crystal & symmetry & case & theory & fraction of the scattering of heat-carrying phonons arising from four-phonon (4ph) processes in an HSE06 Boltzmann transport calculation at 300 K [%] & HSE06 BTE mean free path Λ$_{50}$ at 50% thermal conductivity accumulation at 300 K [nm] \\
\hline
orthorhombic Zr$_6$Ta$_2$O$_{17}$ (zirconium tantalum oxide) & Ima2, no. 46 & temperature: 300 & HSE & 4.4 & 14.4 \\